Task: estimate the rev-vdW-DF2 result for InSnCl3 (R-3).
Answer: total spin moment 0.00 μB/formula unit

Task: estimate the DFT (r2SCAN) result for NiZn11Ga2 (C2/m).
Answer: total magnetic moment 0.00 μB/formula unit